{"compound": "AsBa6Sb3", "space_group": "P21/c, #14", "method": "r²SCAN+rVV10", "electron occupation of the 5p subshell per barium atom": 6.0, "centroid of the occupied Ba 5p PDOS (E_VBM = 0) [eV]": -13.23, "electron occupation of the 5s subshell per antimony atom": 1.8, "centroid of the occupied Sb 5s PDOS (E_VBM = 0) [eV]": -7.45, "electron occupation of the 5p subshell per antimony atom": 4.9, "centroid of the occupied Sb 5p PDOS (E_VBM = 0) [eV]": -0.63}
{"compound": "H8K2Mg3", "space_group": "C2/m, #12", "method": "r2SCAN", "electron occupation of the 3p subshell per potassium atom": 6.0, "centroid of the occupied K 3p PDOS (E_VBM = 0) [eV]": -12.58, "electron occupation of the 1s subshell per hydrogen atom": 1.7, "centroid of the occupied H 1s PDOS (E_VBM = 0) [eV]": -1.39}